ZnBe2Se3 in No. 36 by r2SCAN+rVV10 → magnetic moment per formula unit 0.00 μB
Cs2SrCdBiAs in P4/nmm by r2SCAN+rVV10 → magnetic moment per formula unit 0.00 μB
AlZr3O3N3 in No. 148 by r²SCAN → magnetic moment per formula unit 0.00 μB
V3Hg in Pm-3n by r²SCAN (remark: another spin order may be lower) → magnetic moment per formula unit 2.62 μB
K2Y4Cu4Se9 in C2/m by r²SCAN → magnetic moment per formula unit 0.00 μB
sodium lithium carbonate in No. 174 by r²SCAN → magnetic moment per formula unit 0.00 μB
InS in P63/mmc by HSE06+D3 → magnetic moment per formula unit 0.00 μB
BaLaCuTe3 in Pnma by HSE06 → magnetic moment per formula unit 0.00 μB
AlCrW2O8 in No. 13 by r2SCAN+U → magnetic moment per formula unit 0.00 μB
BiMnSe2I in No. 12 by r²SCAN → magnetic moment per formula unit 0.00 μB
Cr2O3(AsO4) in No. 4 by r2SCAN+U (remark: the magnetic order is undecided) → magnetic moment per formula unit 3.0 μB
Ta3VBC3 in No. 63 by PBEsol → magnetic moment per formula unit 0.00 μB
VSe in P63/mmc by LDA (remark: not the ground state) → magnetic moment per formula unit 2.04 μB
Ti4Cr3C2N5 in No. 160 by r²SCAN (remark: another spin order may be lower) → magnetic moment per formula unit 7.49 μB
ScMnGe in No. 189 by HISS (remark: other calculations of this phase find no net moment) → magnetic moment per formula unit 3.93 μB
BeMn3Te4 in No. 115 by EV93 (remark: not the ground state) → magnetic moment per formula unit 15.00 μB
Nb3VSe8 in No. 156 by PBE (remark: another spin order may be lower) → magnetic moment per formula unit 0.97 μB
Pa2VO6 in No. 58 by r²SCAN → magnetic moment per formula unit 3.00 μB
Li2Ga2TiGeO8 in No. 146 by r²SCAN → magnetic moment per formula unit 0.00 μB
Na2Cu2TeO6 in C2/m by r²SCAN → magnetic moment per formula unit 0.00 μB
CaPd3O6 in No. 65 by HSE06 → magnetic moment per formula unit 0.00 μB
WMoMn2 in Fm-3m by r²SCAN → magnetic moment per formula unit 2.8 μB
Ce3Pd3Bi4 in No. 220 by LAK → magnetic moment per formula unit 0.00 μB
CoRhO3 in No. 148 by r²SCAN → magnetic moment per formula unit 0.00 μB